With r2SCAN, we obtain for SrTa3O6 (Immm) a volume of the conventional unit cell (Z = 4) of 498.8 Å³ and a volume per atom of 12.47 Å³.
With PET-OMat-S (machine-learned potential), we obtain for NaAsTe2 (R-3m) a volume of the conventional unit cell (hexagonal axes) of 351.2 Å³ and a number of formula units Z of 3.
With r2SCAN, we obtain for Tl$_{2}$ReF$_{6}$ (P$\bar{3}$m1) a volume of the conventional unit cell (9 atoms) of 149.5 Å³.
With r2SCAN, we obtain for Rb$_{2}$PdH$_{6}$ (Fm$\bar{3}$m) a volume of the conventional unit cell of 619.8 Å³, a number of formula units Z of 4 and a volume per atom of 17.22 Å³.
With PBEsol, we obtain for Ga3PBi2 (P4/mmm) a volume of the conventional unit cell (6 atoms) of 130.9 Å³.
With Stillinger-Weber (force field), we obtain for Hg$_{4}$ZnSe$_{2}$Te$_{3}$ (Imm2) a volume of the conventional unit cell of 605.0 Å³ and a number of atoms in the cell of 20.
With r2SCAN, we obtain for FeAl$_{12}$ (Im$\bar{3}$) a volume of the conventional unit cell (Z = 2) of 409.5 Å³.
With r²SCAN+rVV10, we obtain for C$_{4}$H$_{18}$Cl$_{6}$Hg$_{3}$N$_{2}$O$_{2}$S$_{2}$ (P$\bar{1}$) a volume of the conventional unit cell of 459.9 Å³, a number of formula units Z of 1 and a volume per atom of 12.43 Å³.
With r²SCAN+rVV10, we obtain for Mn2O3(OH) (P21/m) a volume of the conventional unit cell of 128.0 Å³, a number of atoms in the cell of 14 and a volume per atom of 9.140 Å³.
Calculations on Ca$_{2}$H$_{3}$PO$_{6}$ (P$\bar{6}$2m) with PBEsol yield a volume of the conventional unit cell of 122.8 Å³ and a number of atoms in the cell of 12.
Calculations on ZrTiSi2 (Pmm2) with PET-MAD-S 1.6 (machine-learned potential) yield a volume of the conventional unit cell of 265.7 Å³ and a number of formula units Z of 4.
With PBEsol, we obtain for SnPd$_{2}$SbBi$_{2}$ (Cm) a volume of the conventional unit cell of 290.9 Å³ and a number of atoms in the cell of 12.
Calculations on MgF2 (I41/amd) with PBEsol yield a volume of the conventional unit cell of 146.2 Å³ and a number of atoms in the cell of 12.
With PBE, we obtain for Er$_{3}$Fe$_{13}$C$_{2}$ (P6/mmm) a volume of the conventional unit cell (18 atoms) of 234.4 Å³.
With mBEEF, we obtain for LaY$_{2}$B$_{6}$ (R$\bar{3}$m) a volume of the conventional unit cell (hexagonal axes) of 341.8 Å³ and a number of atoms in the cell of 27.
Calculations on CaZn$_{2}$O$_{3}$ (Immm) with SevenNet-l3i5 (machine-learned potential) yield a volume of the conventional unit cell (Z = 2) of 143.5 Å³ and a volume per atom of 11.96 Å³.
Calculations on CaI$_{2}$ (R$\bar{3}$m) with rVV10 yield a volume of the conventional unit cell (hexagonal axes, Z = 6) of 722.7 Å³.
With PBEsol, we obtain for HfFe$_{4}$Ge$_{6}$ (I$\bar{4}$2m) a volume of the conventional unit cell of 316.0 Å³ and a number of formula units Z of 2.
Calculations on LiPt$_{2}$ (Fd$\bar{3}$m) with PBEsol yield a volume of the conventional unit cell of 396.7 Å³ and a number of formula units Z of 8.
With LDA, we obtain for B2 YZn (Pm$\bar{3}$m) a volume of the conventional unit cell (Z = 1) of 41.87 Å³.
Calculations on BiSbSe4 (R-3m) with r²SCAN+rVV10 yield a volume of the conventional unit cell (hexagonal axes, 18 atoms) of 486.9 Å³ and a volume per atom of 27.05 Å³.
Calculations on As$_{2}$Se$_{3}$ (C2/m) with r²SCAN+rVV10 yield a volume of the conventional unit cell (20 atoms) of 483.1 Å³.
Calculations on beta-MoB (Cmcm) with PBEsol yield a volume of the conventional unit cell of 81.28 Å³ and a number of atoms in the cell of 8.
Calculations on Al$_{4}$AsBi$_{3}$ (Pmm2) with r2SCAN yield a volume of the conventional unit cell (Z = 1) of 236.8 Å³.